MgCd2Se2S in Cmc21, interstitial silver atom by r²SCAN+rVV10 (remark: may include the filling of a band) => Ag binding energy (one added atom) -2.11 eV